Computed values

Crystal & Symmetry & System & Method & Remark & Result & measured \\
\hline
SrCu2Te2 & I4/mmm & - & HSE12s+SOC & doubtful: the cell is unstable against strain in DFT & elastic constant C44 2.55 GPa; Poisson's ratio (Hill average) 0.392 & - \\
zircon-type HfSiO4 & - & silicon-site boron paired with an oxygen vacancy & DFT-HSE06 & - & net spin moment (charge +2) 1 μB; net spin moment (charge +1) 0 μB; net spin moment (charge 0) 1 μB & - \\
monoclinic NO2F & Cc, No. 9 & - & r²SCAN+rVV10 & - & density 2.15 g/cm³; energy above competing phases -139 meV/atom; cohesive energy 3.35 eV/atom & NO2F (solid): density = 1.92 g/cm³ \\
trigonal AuInSb & P3m1, No. 156 & - & WC & - & density of states within about 0.2 eV of the Fermi level 0.492 states/eV per atom; mean Fermi velocity 10.38 10⁵ m/s & - \\
orthorhombic Ti3Cu3Ga2 & Pmmm, No. 47 & - & DFT-r2SCAN & - & mean Bader basin volume (Ti) 11.2 Å³; mean Bader basin volume (Cu) 15.1 Å³; mean Bader basin volume (Ga) 17.6 Å³ & - \\
orthorhombic UGa & Cmmm, No. 65 & input structure: Cmcm, No. 63 & PBEsol+SOC & doubtful & net magnetic moment 0.2 μB/atom & - \\
rhombohedral Rb3TaPoSe3 & R3m, No. 160 & - & r²SCAN shifted to the HSE06 gap + SOC & - & refractive index at long wavelengths 2.18; electronic permittivity 4.76; refractive index at 589 nm 2.43; birefringence at long wavelengths 0.061; birefringence at 589 nm 0.157; onset of direct absorption at 1 per μm 2.35 eV & - \\
triclinic Cd6Si6O17(OH)2 & P-1, No. 2 & - & DFT-r2SCAN & - & electrons per atom (filled shells, O 2p) 5.2; band centre from the valence band top (filled shells, O 2p) -2.85 eV & - \\